formula & space group & method & result \\
\hline
α-trimagnesium dibismuthide & P-3m1 & r2SCAN+rVV10 & cell volume V 137.8 Å³; number of formula units Z 1 \\
Ti3ZnGa6Al2 & P4/mmm & r²SCAN & cell volume V 181.6 Å³; number of atoms in the cell 12 \\
TlS2AtO8 & C2/m & r²SCAN & cell volume V 424.1 Å³; number of formula units Z 2; volume per atom 17.67 Å³ \\
Ag3AsO4 (silver orthoarsenate) & R3c & r²SCAN & cell volume V (hexagonal axes, 48 atoms) 695.8 Å³ \\
MgTa2O6 & P42/mnm & r2SCANh & cell volume V 203.8 Å³; number of atoms in the cell 18 \\
Heusler InAu2Y & Fm-3m & GGA-PBEsol & cell volume V 326.0 Å³; number of formula units Z 4 \\
CaBaTe2 & R3m & r²SCAN & cell volume V (hexagonal axes) 455.5 Å³; number of atoms in the cell 12 \\
Al2Ni2NaGe2SbO12 & C2 & r2SCAN+U & cell volume V 481.6 Å³; number of atoms in the cell 40; volume per atom 12.04 Å³ \\